DFT results

HfOZr₄ (C2/c) by DFT-r2SCAN → magnetic moment 0.00 μB/formula unit
SbSc₂Te₂Y (P6₃/mmc) by DFT-r2SCAN → magnetic moment 0.00 μB/formula unit